Computed values

## BaNi2Sn2 [P4/nmm], 119Sn Mössbauer spectrum
DFT-r2SCAN results
average Mössbauer isomer shift (IS) referenced to CaSnO3 or SnO2: 1.89 mm/s

## Nb5Sn6Ti5 [Amm2], 119Sn Mössbauer spectroscopy
DFT-r2SCAN results
average Mössbauer isomer shift (IS) referenced to CaSnO3 or SnO2: 1.64 mm/s

## BaBi2Sn6 [C2/m], 119Sn Mössbauer spectroscopy
r2SCAN+rVV10 results
average Mössbauer isomer shift (IS) referenced to CaSnO3 or SnO2: 2.50 mm/s

## Pd2PtSn4 [C2/m], 119Sn Mössbauer spectroscopy
DFT-r2SCAN results
average Mössbauer isomer shift (IS) referenced to CaSnO3 or SnO2: 2.09 mm/s

## Sr3Pd2Sn9 [Immm], 119Sn Mössbauer spectrum
DFT-r2SCAN results
average Mössbauer isomer shift (IS) referenced to CaSnO3 or SnO2: 2.34 mm/s

## Co4InSn6 [I-42m], 119Sn Mössbauer spectroscopy
DFT-r2SCAN results
average Mössbauer isomer shift (IS) referenced to CaSnO3 or SnO2: 1.99 mm/s

## Ir2SiSnTa2 [Pm], 119Sn Mössbauer spectroscopy
DFT-r2SCAN results
average Mössbauer isomer shift (IS) referenced to CaSnO3 or SnO2: 1.32 mm/s